crystal  symmetry  system  theory  remark  result
cubic Ba2AgSb  No. 225  Sb monovacancy (VSb)  DD-RSH-CAM  -  (+/0) defect level above the top of the valence band 0.34 eV; donor ionization energy (+/0) 0.00 eV
Ge4S3Se  P4/mmm  -  r2SCANh  -  computed band gap 0.19 eV
monoclinic RhPtBi2  No. 6  -  r²SCAN  -  Bi 6p electron count per atom (filled states) 3.0; occupied Bi 6p band center relative to the Fermi level -3.74 eV
monoclinic Fe2Pd3Ni  No. 12  -  r²SCAN  -  DOS within ~0.2 eV of EF 0.797 states/eV per atom; spin polarisation in the vicinity of the Fermi level -67.55 %; highest spin moment of any atom 3.310 μ_B
rhombohedral ordered Sr0.25Ca0.75Br2  No. 166  -  r2SCAN+rVV10  -  Ca NQCC (absolute value) 1.03 MHz; highest Ca NQR frequency 0.220 MHz
cubic Li6Mn4TeF12  No. 217  -  r2SCAN+U  -  energy gain of the lowest magnetic state found (collinear or noncollinear) over the trial's own order 0.0 meV per magnetic atom; non-collinear energy gain ΔE at fixed cell and atomic positions 0.0 meV per magnetic atom; E(lowest collinear) − E(noncollinear) 0.0 meV per magnetic atom; stabilisation energy of non-coplanar magnetic order with respect to the lowest-energy planar or collinear order 0.0 meV per magnetic atom; energy of the FM state above the lowest magnetic order (collinear or noncollinear) 4 meV per magnetic atom; magnetisation μ₀M with spins free to rotate 0.00 T
trigonal AlPSiS  No. 156  -  r2SCAN+D3(BJ)  -  computed Eg^dir 2.312 eV
orthorhombic RbLiHfS3  No. 63  at 300 K  r²SCAN  -  median heat-carrier MFP 21 nm; median phonon group velocity (heat-carrying modes) 2.2 km s⁻¹; median relaxation time of heat-carrying phonons 11 ps
La4As3Sb  Cmmm  -  GGA-PBEsol  -  computed band gap 0.00 eV
Pd6CuZn2  Fmmm  -  r²SCAN  -  ε1 at 633 nm -8.4; imaginary part of the dielectric function at 633 nm 16
Li3MoO3F3  R3  -2% biaxial strain in the (0001) plane  r²SCAN  -  strain energy Es 4.007 meV/atom; average in-plane stress (σxx + σyy)/2 (tensile > 0) -3.263 GPa
cubic AgPt4Te8  No. 216  -  r2SCAN+rVV10  -  second-order elastic constant C11 77.1 GPa; second-order elastic constant C12 49.0 GPa; second-order elastic constant C44 27.7 GPa
orthorhombic HfAsTe  No. 71  -  r²SCAN  -  density 9.37 g/cm^3; energy relative to the most stable decomposition products 22 meV/atom; E_coh 4.73 eV atom⁻¹; D(EF) 0.12 per eV per atom
tetragonal Li3CdSc8Ni4  No. 139  -  PET-OMat-S (machine-learned potential)  -  Hill shear modulus 31.75 GPa; Young's modulus (Voigt–Reuss–Hill average) 79.97 GPa; stiffness matrix element C11 116.3 GPa; stiffness matrix element C12 48.07 GPa; stiffness matrix element C13 34.17 GPa; stiffness matrix element C33 62.91 GPa
substitutional S on Ge or Si sites at the Si0.5Ge0.5/Si(001) interface  -  0.84×10¹⁴ per cm²  r²SCAN  the alloy is an ordered stand-in  energy of segregation from the silicon interior to the interface -0.02 eV; interfacial segregation energy relative to bulk Si0.5Ge0.5 -0.05 eV
monoclinic Sc3Zr2Co2  No. 12  (100) surface, top layer Sc, then Zr  r²SCAN  -  work function 3.60 eV
monoclinic MgBi2S6  No. 12  -  MS0  doubtful  directional harmonic mean hole mass ⟨1/mh*⟩⁻¹ 1.403 m_e
rhombohedral ThHf8Se18  No. 166  -  HSE  -  computed band gap 1.41 eV
orthorhombic Na2UO2(BO3)  No. 63  (100) surface, top layer Na (out of NaO), then O (out of NaO) and UO3B  r2SCAN+U  -  site-projected magnetic moment of the outermost U atoms 0.79 μ_B
tetragonal Sr4Ti3GeO12  No. 83  -  HSEsol  -  atomic volume 11.3 Å3/atom
1T-Sc2CCl2  -  -  LDA+U  -  computed Eg^dir 0.940 eV
La3MnAlSe7  P63  at 300 K  r2SCAN+rVV10  -  frequency at 50% cumulative lattice thermal conductivity 30 cm⁻¹; frequency at 90% cumulative lattice thermal conductivity 80 cm⁻¹
monoclinic Ca2NbVO6  No. 14  -  r2SCAN+U shifted to the HSE06 gap  -  long-wavelength refractive index 2.21; electronic part of the relative permittivity (εel) 4.90; refractive index at a wavelength of 589 nm 2.34; long-wavelength birefringence 0.049; birefringence at a wavelength of 589 nm 0.087; direct absorption edge (α = 1 μm⁻¹) 2.65 eV
orthorhombic Cs2CrI2Cl2  No. 64  -  r2SCAN+U+rVV10  -  magnitude of ms(Cr) with SOC 3.49 μ_B; spin contribution to the total magnetic moment with SOC 4.00 μB per formula unit